[r2SCAN+U] Ba1 Ca3 Ni4 O32 S8 [C2], (0 0 1) slab: γ_surf = 0.56 J/m²
[r2SCAN] ScMg5In2 [Amm2], (100) surface, ending in Mg3In over ScMg2In: vacuum work function = 3.69 eV
[r2SCAN+rVV10] Cs1 H4 N1 O1 [P21/c]: formation energy = -0.86 eV per atom
[r2SCAN+rVV10] Cu2 Hf3 Se8 Tl2 [C2/m], neutral hafnium-site vacancy (VHf), Hf-rich: formation enthalpy = 5.37 eV
[r2SCAN+U] CdV2(P2O7)2 [P-1] (remark: without LO-TO splitting): maximum zone-center phonon frequency (no LO-TO splitting) = 1282 cm^-1
[r2SCAN] Al2WO6 [P-31m]: electron polaron coupling constant α = 3.21, electron polaron binding energy = 335 meV, hole Fröhlich parameter α_h = 2.10, binding energy E_pol of a hole polaron = 216 meV, m* (hole polaron) = 1.6 m_0
[r2SCAN] Ag1 In7 Mg4 [C2/m]: DOS at the Fermi level = 0.37 per eV per atom
[r2SCAN] O10 Si3 Sr1 Y2 [P-1], self-localized electron: self-trapping energy = 0.49 eV, level position below the CBM = 1.75 eV, lattice distortion energy = 1.26 eV